Simulation summary

Calculations on Sr$_{4}$Ti$_{4}$O$_{11}$ (P4/mmm) (double counting: following, bands: r2scan, kelvin: 600, wavelength: 633) with r2SCAN+DMFT at 600 K with no U on the anions, paramagnetic yield an energy of the lowest-lying plasmon mode within DMFT (polarisation-averaged or polarised along the best-conducting direction) of 1.67 eV.